First-principles data

[DFT (r2SCAN)] ThGeN (P21/m): number of electrons in occupied 6d states per Th atom = 1.9, centroid of the occupied Th 6d PDOS (EF = 0) = -3.27 eV, number of electrons in occupied 5f states per Th atom = 0.6, centroid of the occupied Th 5f PDOS (EF = 0) = -2.09 eV, number of electrons in occupied 4s states per Ge atom = 1.4, centroid of the occupied Ge 4s PDOS (EF = 0) = -8.33 eV
[r2SCAN+rVV10] C15H9BrN2O3S (P-1): number of electrons in occupied 2p states per C atom = 2.7, normalized first moment of the occupied C 2p projected density of states about the VBM = -4.85 eV, number of electrons in occupied 1s states per H atom = 0.7, normalized first moment of the occupied H 1s projected density of states about the VBM = -5.60 eV, number of electrons in occupied 2p states per O atom = 4.4, normalized first moment of the occupied O 2p projected density of states about the VBM = -3.59 eV
[DFT (r2SCAN)] V3Co20B6 (Fm-3m): number of electrons in occupied 3d states per V atom = 3.9, centroid of the occupied V 3d PDOS (EF = 0) = -2.55 eV, number of electrons in occupied 3d states per Co atom = 7.8, centroid of the occupied Co 3d PDOS (EF = 0) = -2.59 eV, number of electrons in occupied 2p states per B atom = 2.9, centroid of the occupied B 2p PDOS (EF = 0) = -4.71 eV
[DFT (r2SCAN)] RbRh(SO4)2 (C2/m): number of electrons in occupied 4p states per Rb atom = 6.0, normalized first moment of the occupied Rb 4p projected density of states about the VBM = -9.15 eV, number of electrons in occupied 4d states per Rh atom = 7.3, normalized first moment of the occupied Rh 4d projected density of states about the VBM = -2.15 eV, number of electrons in occupied 3p states per S atom = 1.2, normalized first moment of the occupied S 3p projected density of states about the VBM = -7.44 eV
[r2SCAN+U] CaCu3Ga2Sb2O12 (Pn-3): number of electrons in occupied 5s states per Sb atom = 0.7, normalized first moment of the occupied Sb 5s projected density of states about the VBM = -8.41 eV, number of electrons in occupied 5p states per Sb atom = 1.1, normalized first moment of the occupied Sb 5p projected density of states about the VBM = -5.04 eV, number of electrons in occupied 2p states per O atom = 5.1, normalized first moment of the occupied O 2p projected density of states about the VBM = -2.75 eV
[DFT (r2SCAN)] Y2AlSi (Pmc21): number of electrons in occupied 4d states per Y atom = 2.1, centroid of the occupied Y 4d PDOS (EF = 0) = -1.66 eV, number of electrons in occupied 3p states per Al atom = 2.3, centroid of the occupied Al 3p PDOS (EF = 0) = -2.22 eV, number of electrons in occupied 3p states per Si atom = 3.1, centroid of the occupied Si 3p PDOS (EF = 0) = -2.51 eV
[DFT (r2SCAN)] Pt6CuZn3 (P21/m): number of electrons in occupied 5d states per Pt atom = 9.2, centroid of the occupied Pt 5d PDOS (EF = 0) = -3.15 eV, number of electrons in occupied 3d states per Cu atom = 9.7, centroid of the occupied Cu 3d PDOS (EF = 0) = -2.36 eV, number of electrons in occupied 3d states per Zn atom = 10, centroid of the occupied Zn 3d PDOS (EF = 0) = -7.22 eV
[DFT (r2SCAN)] Sr2Ir3AuGe4 (P-4m2): number of electrons in occupied 5d states per Ir atom = 8.2, centroid of the occupied Ir 5d PDOS (EF = 0) = -2.75 eV, number of electrons in occupied 5d states per Au atom = 9.6, centroid of the occupied Au 5d PDOS (EF = 0) = -5.50 eV, number of electrons in occupied 4s states per Ge atom = 1.5, centroid of the occupied Ge 4s PDOS (EF = 0) = -9.19 eV
[DFT (r2SCAN)] Nb2P (Pnma): number of electrons in occupied 4d states per Nb atom = 4.4, centroid of the occupied Nb 4d PDOS (EF = 0) = -2.95 eV, number of electrons in occupied 3p states per P atom = 3.5, centroid of the occupied P 3p PDOS (EF = 0) = -5.17 eV
[DFT (r2SCAN)] MgNi3In2 (Cmmm): number of electrons in occupied 3d states per Ni atom = 9.0, centroid of the occupied Ni 3d PDOS (EF = 0) = -1.68 eV, number of electrons in occupied 5s states per In atom = 1.2, centroid of the occupied In 5s PDOS (EF = 0) = -6.57 eV, number of electrons in occupied 5p states per In atom = 2.6, centroid of the occupied In 5p PDOS (EF = 0) = -3.83 eV
[DFT (r2SCAN)] Ca8IrBi2 (C2/m): number of electrons in occupied 5d states per Ir atom = 8.8, centroid of the occupied Ir 5d PDOS (EF = 0) = -1.97 eV, number of electrons in occupied 6s states per Bi atom = 1.9, centroid of the occupied Bi 6s PDOS (EF = 0) = -11.20 eV, number of electrons in occupied 6p states per Bi atom = 4.9, centroid of the occupied Bi 6p PDOS (EF = 0) = -2.75 eV
[DFT (r2SCAN)] Sr2HfNbO6 (C2/m): number of electrons in occupied 5d states per Hf atom = 1.9, centroid of the occupied Hf 5d PDOS (EF = 0) = -6.64 eV, number of electrons in occupied 4d states per Nb atom = 2.8, centroid of the occupied Nb 4d PDOS (EF = 0) = -5.94 eV, number of electrons in occupied 2p states per O atom = 5.0, centroid of the occupied O 2p PDOS (EF = 0) = -5.96 eV
[DFT (r2SCAN)] Fr2NaHgF6 (Fm-3m): number of electrons in occupied 5d states per Hg atom = 9.6, centroid of the occupied Hg 5d PDOS (EF = 0) = -5.03 eV, number of electrons in occupied 2p states per F atom = 5.7, centroid of the occupied F 2p PDOS (EF = 0) = -2.11 eV
[r2SCAN+U+rVV10] Rb2MoBr5Cl (Fmm2): number of electrons in occupied 3p states per Cl atom = 5.4, normalized first moment of the occupied Cl 3p projected density of states about the VBM = -2.28 eV
[r2SCAN+rVV10] Cs2TcI4Br2 (C2/m): number of electrons in occupied 5p states per Cs atom = 6.0, normalized first moment of the occupied Cs 5p projected density of states about the VBM = -7.54 eV, number of electrons in occupied 4d states per Tc atom = 5.5, normalized first moment of the occupied Tc 4d projected density of states about the VBM = -2.98 eV, number of electrons in occupied 5p states per I atom = 5.4, normalized first moment of the occupied I 5p projected density of states about the VBM = -1.62 eV
[DFT (r2SCAN)] La2Pd4ZnSi3 (P-4m2): number of electrons in occupied 3d states per Zn atom = 10, centroid of the occupied Zn 3d PDOS (EF = 0) = -7.59 eV, number of electrons in occupied 3p states per Si atom = 2.9, centroid of the occupied Si 3p PDOS (EF = 0) = -3.06 eV
[r2SCAN+rVV10] Ca3In2Br8 (C2/m): number of electrons in occupied 5s states per In atom = 2.0, normalized first moment of the occupied In 5s projected density of states about the VBM = -2.05 eV, number of electrons in occupied 5p states per In atom = 0.8, number of electrons in occupied 4p states per Br atom = 5.6, normalized first moment of the occupied Br 4p projected density of states about the VBM = -2.22 eV
[DFT (r2SCAN)] Ni3Pt (Cmmm): number of electrons in occupied 3d states per Ni atom = 8.8, centroid of the occupied Ni 3d PDOS (EF = 0) = -2.24 eV, number of electrons in occupied 5d states per Pt atom = 9.0, centroid of the occupied Pt 5d PDOS (EF = 0) = -3.97 eV
[DFT (r2SCAN)] Ti5Ga3O (P63/mcm): number of electrons in occupied 3d states per Ti atom = 2.8, centroid of the occupied Ti 3d PDOS (EF = 0) = -1.62 eV, number of electrons in occupied 4s states per Ga atom = 1.2, centroid of the occupied Ga 4s PDOS (EF = 0) = -6.71 eV, number of electrons in occupied 4p states per Ga atom = 2.6, centroid of the occupied Ga 4p PDOS (EF = 0) = -2.34 eV
[DFT (r2SCAN)] La3Pd2Sn2 (Pbcm): number of electrons in occupied 5d states per La atom = 2.1, centroid of the occupied La 5d PDOS (EF = 0) = -2.05 eV, number of electrons in occupied 4f states per La atom = 0.2, centroid of the occupied La 4f PDOS (EF = 0) = -1.63 eV, number of electrons in occupied 4d states per Pd atom = 9.3, centroid of the occupied Pd 4d PDOS (EF = 0) = -3.36 eV
[DFT (r2SCAN)] LiGdAu2 (P63/mmc): number of electrons in occupied 5d states per Gd atom = 2.2, centroid of the occupied Gd 5d PDOS (EF = 0) = -2.68 eV, number of electrons in occupied 4f states per Gd atom = 7.1, centroid of the occupied Gd 4f PDOS (EF = 0) = -5.74 eV, number of electrons in occupied 5d states per Au atom = 9.6, centroid of the occupied Au 5d PDOS (EF = 0) = -4.94 eV
[DFT (r2SCAN)] Ti11Co4In9 (Cmmm): number of electrons in occupied 5p states per In atom = 2.5, centroid of the occupied In 5p PDOS (EF = 0) = -3.19 eV
[r2SCAN+U] SrNi3(CO3)4 (R32): number of electrons in occupied 3d states per Ni atom = 8.2, normalized first moment of the occupied Ni 3d projected density of states about the VBM = -2.71 eV, number of electrons in occupied 2p states per C atom = 1.4, normalized first moment of the occupied C 2p projected density of states about the VBM = -6.64 eV, number of electrons in occupied 2p states per O atom = 4.9, normalized first moment of the occupied O 2p projected density of states about the VBM = -3.79 eV
[DFT (r2SCAN)] V4ZnGeN2 (P-6m2): number of electrons in occupied 3d states per V atom = 3.8, centroid of the occupied V 3d PDOS (EF = 0) = -2.59 eV, number of electrons in occupied 3d states per Zn atom = 10, centroid of the occupied Zn 3d PDOS (EF = 0) = -7.17 eV, number of electrons in occupied 4s states per Ge atom = 1.4, centroid of the occupied Ge 4s PDOS (EF = 0) = -9.29 eV